Computed values

| Compound | Space group | System | Functional | Result | lab value |
|---|---|---|---|---|---|
| BeO | Fm-3m | - | DFT (r2SCAN) | crystallographic density D_x 3.50 g cm⁻³; cohesive energy E_c 5.79 eV atom⁻¹ | BeO (P63mc): cohesive energy = 6.089 eV per atom (atomization energy of the solid); BeO (α, P63mc): density = 3.01 g/cm³ |
| magnesium metatitanate (MgTiO3) | #2 | (100) face, 10.0 Å thick film | mTASK | CBM depth below vacuum 0.46 eV | - |